DFT results

Calculations on C12H14N2O2Se4 [P2_1/c] with HSE06+D3 yield an average distance from the Se site to its first coordination shell of 1.843 Å.